Simulation summary

crystal	space group	case	theory	remark	result	measured
Ag2HgSiTe4	I-42m	-	HSE06+SOC	-	Seebeck coefficient along a at zero doping and T = 300 K -592 uV/K; Seebeck coefficient along a at zero doping and T = 600 K -329 uV/K; Seebeck coefficient along a at zero doping and T = 900 K -252 uV/K; intrinsic S_cc(300 K) -549 uV/K; intrinsic S_cc(600 K) -239 uV/K; intrinsic S_cc(900 K) -133 uV/K	-
film of CaO₂(001) on NaTmS₂(0001)	-	-	r2SCAN+rVV10	-	work of interfacial separation 0.38 J/m^2; closest atomic contact across the interface 2.16 angstrom; dipole potential step across the interface 0.55 eV	-
AgPt₃Ca₂	R3̄m	-	DFT-r2SCAN	-	phonon-limited basal-plane resistivity at 300 K 20.86 μΩ cm; ρ_ph(300 K) along c 20.50 μΩ cm; λ 0.347; electron mean free path λ (300 K) 8.066 nm	-
Th3P4-type La₃S₄	-	carbon dopant on a sulfur site, 1 in every 16 substituted	vdW-DF2	doubtful: the average over energy may be far from the value at the Fermi level itself, and can even change the other way	DOS within ~0.4 eV of E_F 0.665 states/eV per atom	-
Mo₄Ta₃	R3̄m	-	DFT-r2SCAN	-	shear modulus 106 GPa; elastic modulus 279 GPa; lateral contraction ratio ν 0.31; mass per unit volume 13.3 g/cm3; inverse volume compressibility 246 GPa; universal anisotropy index A^U 0.31	-
PdCoB₂	Amm2	-	rMS-RPBEl	-	heat of formation -0.11 eV atom⁻¹	-
BiAgOSe	P4/nmm	-3% isotropic strain within the (110) plane	DFT-r2SCAN	-	lowest ω_opt(Γ) (< 0 if imaginary) 29.54 cm⁻¹	-
GdKO₂	R3̄m	-	r2SCAN+U, at the ground state's structure	-	estimated energy separation from the Ce³⁺ 5d state to the conduction band minimum 0.17 eV	-
URbBr₆	R3̄	-	r2SCAN+rVV10	-	root-mean-square displacement of Rb along one axis at 298 K 0.247 angstrom; root-mean-square displacement of U along one axis at 298 K 0.136 angstrom; root-mean-square displacement of Br along one axis at 298 K 0.184 angstrom	-
BiSnF5	Cm	-	DFT-r2SCAN	-	m*_DOS (electrons) 1.4 m0; N_c at 300 K 4.3e+19 per cm³; energy offset of the second conduction band from the first 0.18 eV; hole effective mass 2.7 m0; effective hole mass for density of states calculations 5.5 m0; VB effective density of states at 300 K 3.3e+20 per cm³	-
LiYB₄H₁₆	P4̄2m	holes	r2SCAN+SOC	-	thermoelectric power (TEP) at 900 K with doping of 1e+18 per cubic centimetre 797 uV/K; thermoelectric power (TEP) at 900 K with doping of 1e+19 per cubic centimetre 599 uV/K; thermoelectric power (TEP) at 900 K with doping of 1e+20 per cubic centimetre 401 uV/K; thermoelectric power (TEP) at 900 K with doping of 1e+21 per cubic centimetre 206 uV/K	-
Cu₉Mg₂Sr	P6₃/mmc	-	DFT-r2SCAN	-	heat of formation -0.08 eV atom⁻¹	-
Ag₂Sr₂SeSF₂	P4mm	-	r2SCAN shifted to the HSE06 gap	-	computed blueshift of the absorption onset from the bandgap 0.03 eV; photon energy hν at the 10 per micron onset of direct absorption 3.79 eV; α_direct at λ = 589 nm 0.00 per μm; ideal solar cell efficiency for a 0.5 μm thick absorber with direct absorption only 18.1 %	-
Ti₂HgC	R3̄m	-	PET-OMat-S (machine-learned potential)	-	B_0 124 GPa	-
Au₄Ag₃Pd₄	Immm	-	DFT-r2SCAN	-	shortest Pd–Au bond length 2.79 angstrom; shortest Ag–Au bond length 2.80 angstrom; shortest Pd–Ag bond length 2.81 angstrom; shortest Ag–Ag bond length 2.82 angstrom	-
ordered Mg₀.₅Zn₀.₅Se₀.₅S₀.₅	P3m1	-	DFT-r2SCAN	-	energy above hull (E_hull) 86 meV atom⁻¹; cohesive energy E_c 3.34 eV atom⁻¹; mass per unit volume 3.66 g/cm3	-
Sn₃Ga₄Sr₁₁	Fm3̄m	dilute Cu solute	DFT-r2SCAN	it replaces Sr	enthalpy of dissolution per solute atom at saturation 0.20 eV; volume change ΔV -35.1 Å³ per solute atom	-
ScSrBa₂	F4̄3m	-	LAK	-	DOS within ~0.2 eV of E_F 1.485 states/eV per atom; Fermi velocity averaged over the Fermi surface 2.133 10⁵ m/s	-
NdO₂H	P2₁	-	r2SCAN+rVV10	-	shear modulus 45 GPa; elastic modulus 117 GPa	-
Ag₂FeMg	Pmma	-	DFT-r2SCAN	-	heat of formation -0.05 eV atom⁻¹	-
Ga₄Au₄La	P4₂/nmc	-	DFT-r2SCAN	-	hyperbolic spectral bandwidth Δ(ħω) 0.00 eV; average interband contribution to Im(ε) in the 800–2500 nm range 47	-
Ag₂SiS₃	P2₁/c	-	DFT-r2SCAN	-	electron effective mass m* along a direction tilted 9° from the reciprocal axis a* 0.26 m0; electron m* (∥ b) 0.28 m0; electron m* at 9° relative to the c axis 0.31 m0	-
delafossite CuScO₂	R3̄m	[11̄00] axis strained uniaxially by -0.8%	r2SCAN+D3(BJ)-ATM	-	static dielectric constant κ 12.2	-
Zn₅Au₂Pd	I4/mmm	-	DFT-r2SCAN	-	computed band gap 0.00 eV	-
RbIO₂F₂	Pca2₁	-	DFT-r2SCAN	-	K/μ 2.47; compressional wave velocity 2.84 km/s; S-wave velocity V_S 1.46 km/s; mean sound velocity v_m 1.63 km/s; Debye temperature 182 K; minimum lattice thermal conductivity 0.45 W m-1 K-1	-
(011̄2)-oriented ZnAuCs surface	R3̄m	-	DFT-r2SCAN	-	surface energy 0.32 J/m^2	-
ZnNb₅	P4/mmm	-	DFT-r2SCAN	-	reflectance at 450 nm 56 %; reflectance at 550 nm 62 %; reflectance at 633 nm 63 %; reflectance at 650 nm 64 %	-
(111)-oriented diamond-cubic Ge surface	-	-	DFT-r2SCAN	-	surface energy 1.35 J/m^2	surface energy 1.06 J/m² ((111) face, near liquid nitrogen temperature)
RhGaS₃	Pnma	600 K	DFT-r2SCAN	-	lattice thermal conductivity 9.8 W m-1 K-1; phonon thermal conductivity of the isotopically pure crystal 9.9 W m-1 K-1; lattice thermal conductivity at a grain size of 100 nm 6.1 W m-1 K-1; lattice heat diffusivity 5.1 mm²/s; ρc_v 1.92 MJ/(m³ K); anharmonic linewidth/frequency (heat-capacity-weighted, %) 1.3	-
USeBr	P-1	-	r2SCAN+rVV10	-	V/N 30.3 Å³ per atom	-
PtNiCl₆	P3̄1c	-	r2SCAN+U+rVV10	-	nickel 3d occupation number per atom 8.3; mean energy of the filled nickel 3d states measured from the valence band edge -3.02 eV; platinum 5d occupation number per atom 8.0; mean energy of the filled platinum 5d states measured from the valence band edge -3.53 eV; chlorine 3p occupation number per atom 5.4; mean energy of the filled chlorine 3p states measured from the valence band edge -2.22 eV	-
NiScY	C2/m	-	DFT-r2SCAN	-	zz component of the Ni electric-field-gradient tensor in its principal axis system -4.06 ×10²¹ V/m²; η of the EFG at Ni 0.26; abs(C_Q) for Ni 15.9 MHz; maximum nickel nuclear quadrupole resonance (NQR) frequency 8.04 MHz	-